formula; symmetry; theory; E above hull [meV atom⁻¹]; cohesive energy of the solid [eV/atom]; D(E_F) [per eV per atom]; bare electronic specific heat coefficient γ [mJ/(mol K²)]; density [g/cm^3]
Ba2Zn2Al; C2/m; r²SCAN; 44; 2.32; 0.82; 9.65; 4.62